DFT results

When orthorhombic MnAl2Ge in Cmcm is calculated with r2SCAN + spin-orbit coupling, the magnetocrystalline anisotropy K is 0.12 MJ/m³ and the magnetocrystalline anisotropy energy is 0.045 meV per magnetic atom. We ran r2SCAN + spin-orbit coupling on hexagonal Ba3Mn2TiO9 in P6_3/mmc and found that its magnetocrystalline anisotropy K is -0.14 MJ/m³ and its magnetocrystalline anisotropy energy is -0.083 meV per magnetic atom. When tetragonal MnFe2SnN in P4/mmm is calculated with r2SCAN + spin-orbit coupling, the magnetocrystalline anisotropy K is -1.35 MJ/m³, the magnetocrystalline anisotropy energy is -0.18 meV per magnetic atom and the spin-only saturation magnetization μ₀M_s is 0.32 T.